- KLaW2O8 (I-4), (101) surface: r2SCAN surface energy per unit area 0.71 J/m^2
- YIn(PO4)2 (I-4m2): r2SCAN (remark: signs depend on the cell's orientation) bare electronic contribution to r51 -0.02 pm/V, bare electronic contribution to r13 -0.02 pm/V
- Hg3MgO4 (Cmmm, No. 65): r2SCAN+D3(BJ) (remark: doubtful: it includes the strain energy of another functional's geometry) formation energy from the elements -0.91 eV/atom
- Cu3Sn, (0001) film, about 8 Å thick, with In for the outermost Sn: PBEsol mean distance to the closest neighbouring atom 2.592 Å, height difference Δz between the highest and lowest atoms 6.820 Å, nearest-neighbour distance from a substitution site to the rest of the slab 2.764 Å
- CuRhGe2 (Pmc21, No. 26): r2SCAN spectral extent of optical hyperbolicity 0.00 eV, average interband ε₂ between 800 and 2500 nm 41
- LaYO2CN2 (P3m1, No. 156): r2SCAN modulus of elasticity in shear 22.1 GPa, modulus of elasticity 62.4 GPa, Poisson ratio (ν) 0.41, mass per unit volume 4.65 g/cm3, hydrostatic bulk modulus 115 GPa, universal anisotropy 5.4
- FeK2O4 (Pnma, No. 62): r2SCAN+U avg. Bader vol. (K) 18.9 Å3, avg. Bader vol. (Fe) 7.4 Å3, avg. Bader vol. (O) 17.1 Å3
- CdRb2P2O7 (P21/c, No. 14): r2SCAN maximum polar-mode LO frequency ω_LO 1212 1/cm